First-principles data

Within r2SCAN meta-GGA, Sc9In3N2 (P-3m1) is found to have a percent change of axes for 1 percent of volume (a) of 0.33 and a percent change of axes for 1 percent of volume (c) of 0.33.
double perovskite Sm2NiMnO6 was studied in r²SCAN+U, where its percent change of axes for 1 percent of volume (a) equals 0.27, its percent change of axes for 1 percent of volume (b) equals 0.43 and its percent change of axes for 1 percent of volume (c) equals 0.28.
Within r2SCAN meta-GGA, monoclinic Al3BN4 (Cm) is found to have a percent change of axes for 1 percent of volume (a) of 0.31, a percent change of axes for 1 percent of volume (b) of 0.38 and a percent change of axes for 1 percent of volume (c) of 0.30.
orthorhombic Ta5B6 (Cmmm) was studied in r2SCAN meta-GGA, where its percent change of axes for 1 percent of volume (a) equals 0.32, its percent change of axes for 1 percent of volume (b) equals 0.33 and its percent change of axes for 1 percent of volume (c) equals 0.35.
tetragonal BeCdGe2As4 (I-4) was studied in r2SCAN meta-GGA, where its percent change of axes for 1 percent of volume (a) equals 0.34 and its percent change of axes for 1 percent of volume (c) equals 0.32.
tetragonal AgCd2GaO4 (I-42m) was studied in r2SCAN meta-GGA, where its percent change of axes for 1 percent of volume (a) equals -0.09 and its percent change of axes for 1 percent of volume (c) equals 1.17.
tetragonal BaCu6As2 (P4/mmm) was studied in r2SCAN meta-GGA, where its percent change of axes for 1 percent of volume (a) equals 0.32 and its percent change of axes for 1 percent of volume (c) equals 0.36.
Within r2SCAN meta-GGA, rooseveltite (bismuth orthoarsenate) is found to have a percent change of axes for 1 percent of volume (a) of 0.19, a percent change of axes for 1 percent of volume (b) of 0.55 and a percent change of axes for 1 percent of volume (c) of 0.10.
Within r2SCAN meta-GGA, orthorhombic PdAg2S (Cmcm) is found to have a percent change of axes for 1 percent of volume (a) of 0.18, a percent change of axes for 1 percent of volume (b) of 0.01 and a percent change of axes for 1 percent of volume (c) of 0.81.
pabstite (BaSnSi3O9) was studied in r2SCAN meta-GGA, where its percent change of axes for 1 percent of volume (a) equals 0.36 and its percent change of axes for 1 percent of volume (c) equals 0.28.
Within r²SCAN+rVV10, monoclinic BiSb7Te12 (C2/m) is found to have a percent change of axes for 1 percent of volume (a) of 0.17, a percent change of axes for 1 percent of volume (b) of 0.17 and a percent change of axes for 1 percent of volume (c) of 0.56.
triclinic Sr3Ga4O9 (P-1) was studied in r2SCAN meta-GGA, where its percent change of axes for 1 percent of volume (a) equals 0.38, its percent change of axes for 1 percent of volume (b) equals 0.31 and its percent change of axes for 1 percent of volume (c) equals 0.31.
magnetoplumbite-type calcium hexaluminate was studied in r2SCAN meta-GGA, where its percent change of axes for 1 percent of volume (a) equals 0.29 and its percent change of axes for 1 percent of volume (c) equals 0.43.
Ba3Y2O6 (I4/mmm) was studied in r2SCAN meta-GGA, where its percent change of axes for 1 percent of volume (a) equals 0.30 and its percent change of axes for 1 percent of volume (c) equals 0.40.